## Cr₄MnZnS₈ (space group F4̄3m, #216), 600 K
r²SCAN results
median phonon mean free path for heat conduction: 80 nm
median heat-carrier speed: 3.2 km/s
median τ of heat-carrying phonons: 16 ps

## tetragonal LaOF (space group P4/nmm), at 300 K
r²SCAN results
median phonon mean free path for heat conduction: 16 nm
median heat-carrier speed: 2.8 km/s
median τ of heat-carrying phonons: 5.6 ps

## HfMn₂Te₄ (space group C2/m, #12), 300 K
r2SCAN+rVV10 results
median phonon mean free path for heat conduction: 12 nm
median heat-carrier speed: 1.7 km/s
median τ of heat-carrying phonons: 7.9 ps

## PdCuP₂O₇ (space group C2/c, #15), 600 K
r²SCAN results
median phonon mean free path for heat conduction: 13 nm
median heat-carrier speed: 2.8 km/s
median τ of heat-carrying phonons: 4.3 ps

## FeMn₂Sr₃O₉ (space group P3̄m1, #164), 600 K
r2SCAN+U results
median phonon mean free path for heat conduction: 6.7 nm
median heat-carrier speed: 3.5 km/s
median τ of heat-carrying phonons: 2.2 ps

## ZnCoPdO4 (space group Imma), at 300 K
r2SCAN+U results
median phonon mean free path for heat conduction: 130 nm
median heat-carrier speed: 3.1 km/s
median τ of heat-carrying phonons: 38 ps

## Tl2B2Se7 (space group C2/c), at 600 K
r2SCAN+rVV10 results
median phonon mean free path for heat conduction: 6.6 nm
median heat-carrier speed: 1.3 km/s
median τ of heat-carrying phonons: 5.2 ps

## BeGeSb₂ (space group I4̄2d, #122), 300 K
r2SCAN+rVV10 results
median phonon mean free path for heat conduction: 460 nm
median heat-carrier speed: 2.3 km/s
median τ of heat-carrying phonons: 190 ps

## Al₂Zn₃SeS₅ (space group R3, #146), 300 K
r²SCAN results
median phonon mean free path for heat conduction: 220 nm
median heat-carrier speed: 2.7 km/s
median τ of heat-carrying phonons: 68 ps

## Ce₂CN₃Cl (space group Cmmm, #65), 300 K
r²SCAN results
median phonon mean free path for heat conduction: 15 nm
median heat-carrier speed: 2.3 km/s
median τ of heat-carrying phonons: 6.6 ps

## La2O2(SO4) (space group C2/c), at 300 K
r²SCAN results
median phonon mean free path for heat conduction: 14 nm
median heat-carrier speed: 2.5 km/s
median τ of heat-carrying phonons: 5.9 ps

## OsCa₂H₆ (space group Fm3̄m, #225), 300 K
r²SCAN results
median phonon mean free path for heat conduction: 36 nm
median heat-carrier speed: 2.6 km/s
median τ of heat-carrying phonons: 14 ps